Computed values

## Zr5Ni4Al (P4/m)
EAM (force field) results
unit cell volume: 169.1 Å³
number of formula units Z: 1

## NaAg3TiS4 (P-43m)
DFT-r2SCAN results
unit cell volume: 218.5 Å³
number of atoms in the cell: 9